compound & space group & case & functional & remark & maximum zone-center phonon frequency (no LO-TO splitting) [cm⁻¹] \\
\hline
Ge4SSeTe2 & R3m & at 6 GPa & DFT (r2SCAN) & without LO-TO splitting & 246 \\